## Cr2PdPt9 (P4/mmm)
r2SCAN + spin-orbit coupling results
orbital moment of Cr for c-axis magnetisation: 0.108 μ_B
orbital magnetic moment of chromium with spins along the a axis: 0.117 μ_B

## vanadium aluminum boride (VAlB4) (Immm)
r2SCAN + spin-orbit coupling results
orbital moment of V for c-axis magnetisation: -0.005 μ_B